DFT results

Task: estimate the B3LYP result for Na3Cu2AuC6 (space group C2/m).
Answer: elastic Debye temperature 305.6 K

Task: estimate the DFT (PBEsol) result for LaScGe2O7 (space group C2).
Answer: elastic Debye temperature 423.4 K